TlSe-type GaInTe<sub>2</sub> by r2SCAN+rVV10 -> unit-cell volume 477.0 Å³, number of formula units Z 4
tetragonal Mn<sub>3</sub>Si<sub>5</sub> in P-4n2, no. 118 by r2SCAN -> unit-cell volume (32 atoms) 379.8 Å³
rhombohedral TaLaSr<sub>2</sub>O<sub>6</sub> in R-3, no. 148 by HSE06 -> unit-cell volume (hexagonal axes) 456.1 Å³, number of atoms in the cell 30, volume per atom 15.20 Å³
tetragonal Tl<sub>3</sub>K<sub>2</sub> in I4/mmm, no. 139 by HISS+SOC -> unit-cell volume (Z = 4) 761.7 Å³
monoclinic Sb<sub>3</sub>Te<sub>2</sub>S<sub>8</sub> in C2/m, no. 12 by r2SCAN+rVV10 -> unit-cell volume 690.0 Å³, number of formula units Z 2, volume per atom 26.54 Å³
omega-phase titanium by RPBE -> unit-cell volume (3 atoms) 52.95 Å³
tetragonal PdIr<sub>2</sub>Y<sub>3</sub> in P4/mmm, no. 123 by HSE06 -> unit-cell volume 122.0 Å³, number of atoms in the cell 6
BaMgAg2Al in Imm2 by r2SCAN (remark: doubtful: it relaxed to a cell whose proportions differ from the given one's by over 8%) -> unit-cell volume (10 atoms) 254.3 Å³